Simulation summary

According to vdW-DF-cx, Li3N in P6/mmm has a unit cell volume of 44.68 Å³, a number of formula units Z of 1 and a volume per atom of 11.17 Å³.
According to r2SCAN+SOC, YCu3Al2 in P6/mmm has a unit cell volume of 94.22 Å³ and a number of atoms in the cell of 6.
At the r2SCAN level, Ti2Pt3 in Cmcm shows a unit cell volume of 311.8 Å³ and a number of atoms in the cell of 20.
According to PET-OMat-S (machine-learned potential), Ta2CuRuNi2Ga2 in C222 has a unit cell volume (16 atoms) of 224.7 Å³.
According to MS-PBEl, iron tetraboride in Immm has a unit cell volume (Z = 2) of 72.81 Å³.
At the HSE06 level, Al2Cr2V2O9 in P-3c1 shows a unit cell volume of 281.7 Å³ and a number of formula units Z of 2.
According to r2SCAN+rVV10, Na2ReCl6 in P-1 has a unit cell volume of 418.5 Å³, a number of atoms in the cell of 18 and a volume per atom of 23.25 Å³.
According to LDA, Cd2SnZnO4 in Imm2 (remark: doubtful: it relaxed to a cell whose proportions differ from the given one's by over 8%) has a unit cell volume of 223.5 Å³ and a number of formula units Z of 2.
At the PBE level, TiVW2O10 in Pmm2 shows a unit cell volume (14 atoms) of 171.9 Å³.
At the GFN1-xTB (tight binding) level, Mo2S3Se in Cm (remark: doubtful: it relaxed to a cell whose proportions differ from the given one's by over 8%) shows a unit cell volume of 218.6 Å³, a number of formula units Z of 2 and a volume per atom of 18.22 Å³.
At the EAM (force field) level, FePd3PtNi3 in P-4m2 shows a unit cell volume of 104.0 Å³, a number of atoms in the cell of 8 and a volume per atom of 13.01 Å³.
According to r2SCAN, Sc2Hf2ZrSi3 in P4/mbm has a unit cell volume (32 atoms) of 609.6 Å³.
According to r2SCAN+D3(BJ)+SOC, B1 zinc(II) oxide has a unit cell volume of 76.82 Å³ and a number of atoms in the cell of 8.
At the rigid-ion Morse (force field) level, rutile TiO2 in P42/mnm shows a unit cell volume of 62.80 Å³ and a number of formula units Z of 2.
According to revPBE+D3, Rh2TiSn in I4/mmm has a unit cell volume (Z = 2) of 120.6 Å³.
According to PET-MAD-S 1.6 (machine-learned potential), Al2ScInN4 in R-3m has a unit cell volume (hexagonal axes) of 241.7 Å³, a number of formula units Z of 3 and a volume per atom of 10.07 Å³.
According to MACE-MPA-0 (machine-learned potential), lithium hafnate in C2/c has a unit cell volume of 243.6 Å³ and a number of atoms in the cell of 24.
According to r2SCAN, NbAgGa2 in P4/mmm has a unit cell volume of 64.68 Å³ and a number of formula units Z of 1.
According to r2SCAN+U, Tl2VF6 in C2/m has a unit cell volume of 286.2 Å³ and a number of formula units Z of 2.
According to r2SCAN+D4, ScNi in Pm-3m has a unit cell volume of 30.88 Å³, a number of atoms in the cell of 2 and a volume per atom of 15.44 Å³.
According to r2SCANh, Cs2PbHfSe4 in P2/m has a unit cell volume (8 atoms) of 257.2 Å³.
According to r2SCAN, OsB in P-6m2 has a unit cell volume of 20.62 Å³ and a number of atoms in the cell of 2.
At the PBE level, cubic germanium monotelluride shows a unit cell volume of 222.4 Å³ and a number of formula units Z of 4.
At the r2SCAN level, NaAu3O4 in Pm-3n shows a unit cell volume of 208.2 Å³, a number of formula units Z of 2 and a volume per atom of 13.01 Å³.
At the r2SCAN level, HfZrSi2O8 in I-4m2 shows a unit cell volume of 260.7 Å³ and a number of formula units Z of 2.
According to PET-MAD-S 1.6 (machine-learned potential), ZrSnSi2CGe3 in Cm has a unit cell volume (16 atoms) of 323.2 Å³.
According to r2SCAN, CaMg2Ga2N4 in C2/m has a unit cell volume (18 atoms) of 225.7 Å³.
At the GFN1-xTB (tight binding) level, vanadium mononitride in P63/mmc shows a unit cell volume of 62.20 Å³ and a number of formula units Z of 4.
At the PBE level, Zn3Si2GeN6 in P31m shows a unit cell volume of 133.9 Å³, a number of formula units Z of 1 and a volume per atom of 11.16 Å³.
According to HSE06, K3SiS3 in C2/m has a unit cell volume of 780.1 Å³, a number of formula units Z of 4 and a volume per atom of 27.86 Å³.
According to PBEsol, NiRu in R-3m has a unit cell volume (hexagonal axes) of 72.20 Å³ and a number of formula units Z of 3.
According to PW91, hcp Re in P63/mmc has a unit cell volume of 30.12 Å³, a number of atoms in the cell of 2 and a volume per atom of 15.06 Å³.